rhombohedral ZnGeF$_{6}$ [#148]
functional: r2SCAN shifted to the HSE06 gap
absorption threshold for vertical transitions at α = 1 μm⁻¹: 7.87 eV
calculated excess of the optical onset over the energy gap: 0.60 eV
absorption threshold for vertical transitions at α = 10 μm⁻¹: 8.51 eV
direct-transition absorption coefficient α(589 nm): 0.00 per μm
photovoltaic efficiency limit of a 0.5 μm film from direct optical transitions: 0.0 %